- MnMoTa4 (space group P4/mmm): r²SCAN L* 81, a* 0.00, CIELAB b* 1, CIE 1976 a,b chroma 1
- As3AuCa2Cu4 (space group P-4m2): r²SCAN L* 72, a* 6, CIELAB b* 6, CIE 1976 a,b chroma 9